Computed values

compound, symmetry, theory, result
Hf3Co2Cu2Au, Ama2, r2SCAN meta-GGA, volume of the unit cell (Z = 4) 503.8 Å³
lithium vanadyl phosphate (LiVO(PO4)), P-1, r2SCAN+U, volume of the unit cell 338.9 Å³; number of atoms in the cell 32
Li2GeMoS6, R-3, r2SCAN meta-GGA, "volume of the unit cell (hexagonal axes, Z = 3) 534.1 Å³; volume per atom 17.80 Å³"
TaTiRu6, P4/mmm, r2SCAN+SOC, volume of the unit cell 114.1 Å³; number of formula units Z 1
TiTaO3, P-62m, r2SCAN+U, volume of the unit cell 246.2 Å³; number of formula units Z 2
Ba3Zn2In2, C2/m, r2SCAN meta-GGA, volume of the unit cell 493.8 Å³; number of atoms in the cell 14; volume per atom 35.27 Å³
mercuric chloride (HgCl2), P63/mmc, HSE06+D3, volume of the unit cell 216.4 Å³; number of atoms in the cell 6; volume per atom 36.07 Å³
aluminum antimonide (AlSb), -, PET-MAD-S 1.6 (machine-learned potential), volume of the unit cell 236.5 Å³; number of atoms in the cell 8
Mg2SbN, P63/mmc, r2SCAN meta-GGA, volume of the unit cell (8 atoms) 133.4 Å³
InGaAl4N6, Cm, MACE-MPA-0 (machine-learned potential), volume of the unit cell (24 atoms) 278.9 Å³
Pb2HgSTe2, Imm2, r2SCAN meta-GGA, volume of the unit cell (12 atoms) 363.1 Å³
PuIn, P4/mmm, PET-OMat-S (machine-learned potential), volume of the unit cell 50.89 Å³; number of formula units Z 1